Computed values

r²SCAN+rVV10 run on CsTbBeSe3 (Cmcm) finished: volume = 29 Å³/atom
r²SCAN+rVV10 run on K3Er3ZrSe8 (R-3m) finished: volume = 29 Å³/atom
r2SCAN meta-GGA run on Pd2AgAu (P4/mmm) finished: volume = 16 Å³/atom
r2SCAN meta-GGA run on CuAlGe (F-43m) finished: volume = 16 Å³/atom